Calculated properties

MoP₄ in C2/c by r²SCAN → ΔE_f -0.40 eV per atom
CuSr₂F₆ in Pba2 by r²SCAN → ΔE_f -3.41 eV per atom